formula; symmetry; system; functional; remark; result
orthorhombic NiIr2; Immm; -; r2SCAN; -; DOS(E_F) 1.02 per eV per atom
monoclinic CaBi(BF4)F6; P2_1/c; -; r2SCAN; -; "m_h* (∥ c) 18 m0; m_h* along b 20 m0"
trigonal ScInSnF6; P3m1; holes; HSE06 + spin-orbit coupling; The holes are so heavy that they may hop rather than move in bands, which the calculation assumes; "absolute Seebeck coefficient S(T = 300 K) at doping level N = 1e+18 cm⁻³ 731 μV K⁻¹; absolute Seebeck coefficient S(T = 300 K) at doping level N = 1e+19 cm⁻³ 533 μV K⁻¹; absolute Seebeck coefficient S(T = 300 K) at doping level N = 1e+20 cm⁻³ 336 μV K⁻¹; absolute Seebeck coefficient S(T = 300 K) at doping level N = 1e+21 cm⁻³ 145 μV K⁻¹"
chalcopyrite copper aluminum ditelluride; -; electron carriers; HSE06 + spin-orbit coupling; -; "largest ratio of power factor to scattering time at 300 K 26 ×10¹⁰ W/(m K² s); largest ratio of power factor to scattering time at 600 K 77 ×10¹⁰ W/(m K² s); largest ratio of power factor to scattering time at 900 K 120 ×10¹⁰ W/(m K² s)"